Computed values

| Compound | Space group | Method | Result |
|---|---|---|---|
| triclinic (C6H4O2)(C6I2F4) | P-1, triclinic | r²SCAN + spin-orbit coupling | SOC-induced valence-band spin splitting 0.00 meV; valence-band linear Rashba/Dresselhaus spin-splitting coefficient 0.00 eV Å; spin splitting ΔCB 0.00 meV; spin-splitting parameter α of the conduction band 0.00 eV Å |
| PbYGaCl6 | P42nm | r²SCAN + spin-orbit coupling | SOC-induced valence-band spin splitting 0.00 meV; spin splitting ΔCB 72 meV; spin-splitting parameter α of the conduction band 0.43 eV Å |
| rhombohedral Al7Te10 | R32, rhombohedral | r²SCAN + spin-orbit coupling | SOC-induced valence-band spin splitting 39 meV; spin splitting ΔCB 33 meV |
| CaAcAlS4 | P21/m | r²SCAN + spin-orbit coupling | SOC-induced valence-band spin splitting 0.00 meV; valence-band linear Rashba/Dresselhaus spin-splitting coefficient 0.00 eV Å; spin splitting ΔCB 0.00 meV; spin-splitting parameter α of the conduction band 0.00 eV Å |
| trigonal O8P2Rb2Ti | P-3, trigonal | r²SCAN + spin-orbit coupling | SOC-induced valence-band spin splitting 0.00 meV; valence-band linear Rashba/Dresselhaus spin-splitting coefficient 0.00 eV Å; spin splitting ΔCB 0.00 meV; spin-splitting parameter α of the conduction band 0.00 eV Å |
| C8H6O6Pb | P-1 | r²SCAN + spin-orbit coupling | SOC-induced valence-band spin splitting 0.00 meV; valence-band linear Rashba/Dresselhaus spin-splitting coefficient 0.00 eV Å; spin splitting ΔCB 0.00 meV; spin-splitting parameter α of the conduction band 0.00 eV Å |
| Na2Sr7Al6F34 | C2/m | r²SCAN + spin-orbit coupling | SOC-induced valence-band spin splitting 0.00 meV; valence-band linear Rashba/Dresselhaus spin-splitting coefficient 0.00 eV Å; spin splitting ΔCB 0.00 meV; spin-splitting parameter α of the conduction band 0.00 eV Å |
| RbAcTa2O7 | P4/mmm | r²SCAN + spin-orbit coupling | SOC-induced valence-band spin splitting 0.00 meV; valence-band linear Rashba/Dresselhaus spin-splitting coefficient 0.00 eV Å; spin splitting ΔCB 0.00 meV; spin-splitting parameter α of the conduction band 0.00 eV Å |
| triclinic Ba2O10P2U | P-1, triclinic | r²SCAN + spin-orbit coupling | SOC-induced valence-band spin splitting 0.00 meV; valence-band linear Rashba/Dresselhaus spin-splitting coefficient 0.00 eV Å; spin splitting ΔCB 0.00 meV; spin-splitting parameter α of the conduction band 0.00 eV Å |
| Na2Sc2TeS6 | C2/m | r²SCAN + spin-orbit coupling | SOC-induced valence-band spin splitting 0.00 meV; valence-band linear Rashba/Dresselhaus spin-splitting coefficient 0.00 eV Å; spin splitting ΔCB 0.00 meV; spin-splitting parameter α of the conduction band 0.00 eV Å |
| orthorhombic bismuth fluoride | - | r²SCAN + spin-orbit coupling | SOC-induced valence-band spin splitting 0.00 meV; valence-band linear Rashba/Dresselhaus spin-splitting coefficient 0.00 eV Å; spin splitting ΔCB 0.00 meV; spin-splitting parameter α of the conduction band 0.00 eV Å |
| monoclinic Rb2S2SeSn2 | C2/m, monoclinic | r²SCAN + spin-orbit coupling | SOC-induced valence-band spin splitting 0.00 meV; valence-band linear Rashba/Dresselhaus spin-splitting coefficient 0.00 eV Å; spin splitting ΔCB 0.00 meV; spin-splitting parameter α of the conduction band 0.00 eV Å |
| trigonal Bi2CaO6 | P-31m, trigonal | r²SCAN + spin-orbit coupling | SOC-induced valence-band spin splitting 0.00 meV; valence-band linear Rashba/Dresselhaus spin-splitting coefficient 0.00 eV Å; spin splitting ΔCB 0.00 meV; spin-splitting parameter α of the conduction band 0.00 eV Å |
| C13H10F3N3O2 | P-1 | r²SCAN + spin-orbit coupling | SOC-induced valence-band spin splitting 0.00 meV; valence-band linear Rashba/Dresselhaus spin-splitting coefficient 0.00 eV Å; spin splitting ΔCB 0.00 meV; spin-splitting parameter α of the conduction band 0.00 eV Å |
| monoclinic Ac2CN2Se2 | C2/m, monoclinic | r²SCAN + spin-orbit coupling | SOC-induced valence-band spin splitting 0.00 meV; valence-band linear Rashba/Dresselhaus spin-splitting coefficient 0.00 eV Å; spin splitting ΔCB 0.00 meV; spin-splitting parameter α of the conduction band 0.00 eV Å |
| monoclinic Br2Cl3Cs5 | C2/m, monoclinic | r²SCAN + spin-orbit coupling | SOC-induced valence-band spin splitting 0.00 meV; valence-band linear Rashba/Dresselhaus spin-splitting coefficient 0.00 eV Å; spin splitting ΔCB 0.00 meV; spin-splitting parameter α of the conduction band 0.00 eV Å |
| orthorhombic La2OS2 | Ibam, orthorhombic | r²SCAN + spin-orbit coupling | SOC-induced valence-band spin splitting 0.00 meV; valence-band linear Rashba/Dresselhaus spin-splitting coefficient 0.00 eV Å; spin splitting ΔCB 0.00 meV; spin-splitting parameter α of the conduction band 0.00 eV Å |
| hexagonal MoS8W3 | P-6m2, hexagonal | r²SCAN + spin-orbit coupling | SOC-induced valence-band spin splitting 0.00 meV; spin splitting ΔCB 3 meV |
| monoclinic AgCa2S4Y | P2/m, monoclinic | r²SCAN + spin-orbit coupling | SOC-induced valence-band spin splitting 0.00 meV; valence-band linear Rashba/Dresselhaus spin-splitting coefficient 0.00 eV Å; spin splitting ΔCB 0.00 meV; spin-splitting parameter α of the conduction band 0.00 eV Å |
| monoclinic Br2I4Tl2Zr | C2/m, monoclinic | r²SCAN + spin-orbit coupling | SOC-induced valence-band spin splitting 0.00 meV; valence-band linear Rashba/Dresselhaus spin-splitting coefficient 0.00 eV Å; spin splitting ΔCB 0.00 meV; spin-splitting parameter α of the conduction band 0.00 eV Å |
| orthorhombic C5H8Cu2N4 | Pna21, orthorhombic | r²SCAN + spin-orbit coupling | SOC-induced valence-band spin splitting 0.00 meV; spin splitting ΔCB 0.00 meV |
| K5AgBr6 | C2/m | r²SCAN + spin-orbit coupling | SOC-induced valence-band spin splitting 0.00 meV; valence-band linear Rashba/Dresselhaus spin-splitting coefficient 0.00 eV Å; spin splitting ΔCB 0.00 meV; spin-splitting parameter α of the conduction band 0.00 eV Å |
| rhombohedral HgNa4P2 | R-3m, rhombohedral | r²SCAN + spin-orbit coupling | SOC-induced valence-band spin splitting 0.00 meV; valence-band linear Rashba/Dresselhaus spin-splitting coefficient 0.00 eV Å; spin splitting ΔCB 0.00 meV; spin-splitting parameter α of the conduction band 0.00 eV Å |
| monoclinic C21H14O2S | P21, monoclinic | r²SCAN + spin-orbit coupling | SOC-induced valence-band spin splitting 0.00 meV; spin splitting ΔCB 0.00 meV |
| monoclinic C12H20O2 | P21, monoclinic | r²SCAN + spin-orbit coupling | SOC-induced valence-band spin splitting 0.00 meV; spin splitting ΔCB 0.00 meV |
| Fr2NaGaF6 | R-3m | r²SCAN + spin-orbit coupling | SOC-induced valence-band spin splitting 0.00 meV; valence-band linear Rashba/Dresselhaus spin-splitting coefficient 0.00 eV Å; spin splitting ΔCB 0.00 meV; spin-splitting parameter α of the conduction band 0.00 eV Å |
| rhombohedral Ag4AsS8Y3 | R-3m, rhombohedral | r²SCAN + spin-orbit coupling | SOC-induced valence-band spin splitting 0.00 meV; valence-band linear Rashba/Dresselhaus spin-splitting coefficient 0.00 eV Å; spin splitting ΔCB 0.00 meV; spin-splitting parameter α of the conduction band 0.00 eV Å |
| AgScS2 | R-3m | r²SCAN + spin-orbit coupling | SOC-induced valence-band spin splitting 0.00 meV; valence-band linear Rashba/Dresselhaus spin-splitting coefficient 0.00 eV Å; spin splitting ΔCB 0.00 meV; spin-splitting parameter α of the conduction band 0.00 eV Å |
| tetragonal F6Hg2Mg | P42/mnm, tetragonal | r²SCAN + spin-orbit coupling | SOC-induced valence-band spin splitting 0.00 meV; valence-band linear Rashba/Dresselhaus spin-splitting coefficient 0.00 eV Å; spin splitting ΔCB 0.00 meV; spin-splitting parameter α of the conduction band 0.00 eV Å |
| Li2Tl2GeTe4 | Fmm2 | r²SCAN + spin-orbit coupling | SOC-induced valence-band spin splitting 8 meV; valence-band linear Rashba/Dresselhaus spin-splitting coefficient 0.38 eV Å; spin splitting ΔCB 0.00 meV |
| orthorhombic Al2GeO5 | Cmcm, orthorhombic | r²SCAN + spin-orbit coupling | SOC-induced valence-band spin splitting 0.00 meV; valence-band linear Rashba/Dresselhaus spin-splitting coefficient 0.00 eV Å; spin splitting ΔCB 0.00 meV; spin-splitting parameter α of the conduction band 0.00 eV Å |
| Ag3BiSe3 | R3c | r²SCAN + spin-orbit coupling | SOC-induced valence-band spin splitting 5 meV; valence-band linear Rashba/Dresselhaus spin-splitting coefficient 0.24 eV Å; spin splitting ΔCB 400 meV |